First-principles data

DFT (r2SCAN) predicts that V6InSn (Pm-3, no. 200) has a calculated fundamental gap including spin–orbit effects of 0.00 eV.
hybrid DFT (HSE06) gives a disordered solid solution of ZnSiAsP (I-42d, no. 122) a calculated fundamental gap including spin–orbit effects of 1.75 eV and a calculated bandgap bowing coefficient b of 0.39 eV.
r²SCAN+rVV10 gives CuSc6I10 (P-1, no. 2) a calculated fundamental gap including spin–orbit effects of 0.00 eV.
hybrid DFT (HSE06) gives Ta4BTe8 (Pbam, no. 55) a calculated fundamental gap including spin–orbit effects of 0.00 eV.
hybrid DFT (HSE06) predicts that Rb4La3YS8 (R-3m, no. 166) has a calculated fundamental gap including spin–orbit effects of 3.32 eV.
r²SCAN+U predicts that Ni8CrGe7Te8O48 (C2, no. 5) has a calculated fundamental gap including spin–orbit effects of 1.04 eV.
derived from HSE06 and from r²SCAN's bands fitted to HSE06's (with spin-orbit coupling) gives BaCa3Se4 (R-3m, no. 166) (temperature: 300, bands: hse06, carriers: holes, doping: 19) a calculated fundamental gap including spin–orbit effects of 2.54 eV.
hybrid DFT (HSE06) predicts that TaNb2B3O12 (I41/amd, no. 141) has a calculated fundamental gap including spin–orbit effects of 4.52 eV, a ρ of 6.21 g/cc and a decomposition energy (negative if stable) of 0 meV per atom.
DFT (r2SCAN) gives LaAgAu4 (F-43m, no. 216) a calculated fundamental gap including spin–orbit effects of 0.00 eV.
DFT (r2SCAN) gives CaYIrGe2 (C2/m) a calculated fundamental gap including spin–orbit effects of 0.00 eV.
hybrid DFT (HSE06) gives a random alloy of In0.75Ga0.25N (P63mc) a calculated fundamental gap including spin–orbit effects of 1.11 eV and a calculated bandgap bowing coefficient b of 1.02 eV.
DFT (r2SCAN) gives MgIrGa3 (P21/m) a calculated fundamental gap including spin–orbit effects of 0.00 eV.